Simulation summary

| Compound | Space group | Functional | Result |
|---|---|---|---|
| Tb₃Fe₅O₁₂ | No. 230 | r²SCAN+rVV10 | unit-cell volume 1877 Å³; number of formula units Z 8; volume per atom 11.73 Å³ |
| Cs₄AuCl₃ | No. 221 | BEEF-vdW | unit-cell volume 380.8 Å³; number of atoms in the cell 8 |
| MgPdAs | No. 62 | DFT-PBE | unit-cell volume (12 atoms) 212.0 Å³; volume per atom 17.67 Å³ |
| SrPd₂In | No. 194 | PET-OMat-S (machine-learned potential) | unit-cell volume 193.4 Å³; number of formula units Z 2 |
| W₂IrCo | No. 123 | BEEF-vdW | unit-cell volume (4 atoms) 57.11 Å³ |
| Mg2InTaO6 | R3 | DFT-PBEsol | unit-cell volume (hexagonal axes, 30 atoms) 336.6 Å³ |
| BiAg₂GaS₄ | No. 82 | MS-B86bl | unit-cell volume (16 atoms) 403.5 Å³ |
| Sc₃InGa₂Al₄P₁₀ | No. 5 | PET-MAD-S 1.6 (machine-learned potential) | unit-cell volume (Z = 2) 904.1 Å³ |
| α-MnMoO₄ | - | LAK | unit-cell volume (48 atoms) 691.7 Å³; volume per atom 14.41 Å³ |
| Y2AgGe3 | Fmmm | DFT-r2SCAN | unit-cell volume (Z = 8) 1012 Å³ |
| Fr₂CoO₃ | No. 63 | r²SCAN+U | unit-cell volume (24 atoms) 566.4 Å³; volume per atom 23.60 Å³ |
| Ag2TeS3 | Cc | PET-OMAD-S (machine-learned potential) | unit-cell volume 531.7 Å³; number of formula units Z 4 |
| BaSrRe2O6 | P4/mmm | DFT-r2SCAN | unit-cell volume 128.8 Å³; number of atoms in the cell 10; volume per atom 12.88 Å³ |
| CoCu₂ | No. 225 | PET-OMat-S (machine-learned potential) | unit-cell volume 166.1 Å³; number of formula units Z 4; volume per atom 13.84 Å³ |
| ScTiAl₆ | No. 225 | DFT-PBEsol | unit-cell volume 515.8 Å³; number of formula units Z 4 |
| BaHOBr | No. 186 | optB88-vdW | unit-cell volume 188.7 Å³; number of formula units Z 2 |
| GaB4As5 | Cm | DFT-PBEsol | unit-cell volume (20 atoms) 301.7 Å³ |
| PdSc₇B₂₄O₄₈ | No. 1 | DFT-r2SCAN | unit-cell volume 903.2 Å³; number of formula units Z 1; volume per atom 11.29 Å³ |
| BaSb | No. 187 | DFT-PBEsol | unit-cell volume (Z = 2) 166.7 Å³; volume per atom 41.67 Å³ |
| Ba₂Ag₅BiSe₃S₃ | No. 8 | DFT-r2SCAN | unit-cell volume (Z = 2) 700.0 Å³ |
| vacancy-ordered double perovskite Rb₂SnCl₆ | - | BLYP | unit-cell volume 1211 Å³; number of atoms in the cell 36 |
| LaAg₂Al | No. 225 | PET-OMat-S (machine-learned potential) | unit-cell volume (Z = 4) 356.7 Å³; volume per atom 22.29 Å³ |
| Sc₂RuCo | No. 225 | DFT-HSE06 | unit-cell volume (16 atoms) 250.4 Å³; volume per atom 15.65 Å³ |
| SrLaSbS | No. 160 | DFT-HSE06 | unit-cell volume (hexagonal axes, 12 atoms) 380.2 Å³ |
| ScB₂P₃ | No. 63 | rev-vdW-DF2 | unit-cell volume (24 atoms) 360.7 Å³; volume per atom 15.03 Å³ |
| TiMnIr₂ | No. 225 | r²SCAN+rVV10 | unit-cell volume (16 atoms) 229.4 Å³; volume per atom 14.34 Å³ |
| Mn₂BrCl₃ | No. 164 | DFT-PBE | unit-cell volume 277.3 Å³; number of formula units Z 2 |
| MoBO₃ | No. 167 | PBE0 | unit-cell volume (hexagonal axes, 30 atoms) 299.1 Å³ |
| MoAl2 | P6/mmm | DFT-PBE | unit-cell volume (3 atoms) 45.73 Å³ |
| AlZr₂Au₃ | No. 123 | EAM (force field) | unit-cell volume 119.8 Å³; number of atoms in the cell 6; volume per atom 19.97 Å³ |
| ordered Sc₀.₆₂₅Ga₀.₃₇₅N | No. 47 | OFR2 | unit-cell volume 171.4 Å³; number of atoms in the cell 16; volume per atom 10.71 Å³ |
| LaYCo₄B₄ | No. 123 | DFT-r2SCAN | unit-cell volume 124.6 Å³; number of formula units Z 1 |